- ZnSnO$_x$ glass (Zn:Sn = 54:46): r2SCAN+rVV10 (remark: a learned potential made the glass; this method failed its lab check; its conductivities tend to be low) Allen-Feldman thermal conductivity (600 K) 0.937 W/(m K)
- Sr$_2$CoSbO$_6$ (I4/m), in the unit cell of Sr$_2$CoBiO$_6$: DFT (LDA) net moment 0.33 μB per atom
- BaInTeO$_6$ (P312): DFT (r2SCAN) Curie temperature 100 K, mean field temperature 163 K, Curie Weiss temperature 163 K, magnon bandwidth 720 meV
- CuGa$_3$As$_2$Se$_2$ (P-4m2): hybrid DFT (HSE06) calculated band gap 1.04 eV
- Ru2GaAs (P4/mmm): DFT (r2SCAN) nearest neighbours (Ru–As) 2.59 Å, nearest neighbours (Ru–Ga) 2.63 Å
- CoNi$_2$Ir intermetallic (P2/m): DFT (r2SCAN) elastic constant (C11) 441 GPa, elastic constant (C12) 178 GPa, elastic constant (C13) 118 GPa, elastic constant (C22) 436 GPa, elastic constant (C23) 139 GPa, elastic constant (C33) 461 GPa
- zirconium tantalum nitride (ZrTaN$_3$) (Pnma): DFT (r2SCAN) density 9.72 g/cm³, energy above competing phases 54 meV/atom, cohesive energy 7.07 eV/atom
- Ir$_8$Co intermetallic (I4/mmm), neutral iridium vacancy (next to 1 Co and 11 Ir), 27 atoms per supercell: PBEsol+DMFT largest lasting moment of a d shell in the paramagnet 0.482 μB, largest instantaneous moment of a d shell 1.579 μB